Simulation summary

DFT (PBE) gives La2Co3Ni9P7 (space group P-6) a unit-cell volume (Z = 1) of 270.1 Å³.
DFT (PBEsol) gives Pb2CdSSe2 (space group C2) (remark: doubtful: it relaxed to a cell whose proportions differ from the given one's by over 8%) a unit cell volume (12 atoms) of 305.3 Å³ and a volume per atom of 25.45 Å³.
HSE06 hybrid DFT predicts that Cu2BeGeS4 (space group I-42m) has a unit-cell volume (16 atoms) of 277.4 Å³.
r2SCAN meta-GGA gives La2Pd3InAl4 (space group P-4m2) a unit cell volume (Z = 1) of 206.2 Å³.
DFT-LDA predicts that InSb-I has a conventional cell volume (Z = 4) of 269.6 Å³.
r2SCAN meta-GGA gives WC (space group I41md) a conventional cell volume (8 atoms) of 83.28 Å³.
DFT (PBE) predicts that CrWN2 (space group P63/mmc) (remark: doubtful) has a volume of the conventional unit cell (8 atoms) of 74.88 Å³.
SevenNet-0 (machine-learned potential) predicts that Cd2GeSiO6 (space group R3) has a unit cell volume (hexagonal axes) of 338.4 Å³ and a number of formula units Z of 3.
PET-OMat-S (machine-learned potential) predicts that ZrCoAuIn (space group P4mm) has a cell volume V of 73.14 Å³, a number of atoms in the cell of 4 and a volume per atom of 18.29 Å³.
r²SCAN+rVV10 predicts that ErAsSe (space group Pnma) has a cell volume (Z = 4) of 257.2 Å³.
optB88-vdW predicts that AlBNP (space group P-6m2) has a unit-cell volume of 64.27 Å³ and a number of atoms in the cell of 4.
PET-OMat-S (machine-learned potential) predicts that Mg2BeCd3Te6 (space group P3m1) has a cell volume V of 402.0 Å³, a number of formula units Z of 1 and a volume per atom of 33.50 Å³.
r2SCAN meta-GGA predicts that LiAuAl2Se4 (space group I-42m) has a unit-cell volume of 377.7 Å³ and a number of atoms in the cell of 16.
DFT (PBEsol) predicts that Ca3Zn4 (space group Immm) has a volume of the conventional unit cell (Z = 2) of 327.9 Å³.
MACE-MPA-0 (machine-learned potential) predicts that TaNbFe4 (space group P-3m1) has a unit cell volume of 159.3 Å³, a number of atoms in the cell of 12 and a volume per atom of 13.28 Å³.
MACE-MPA-0 (machine-learned potential) gives Cs2MnCl4 (space group I4/mmm) (remark: not the ground state) a cell volume (Z = 2) of 459.4 Å³.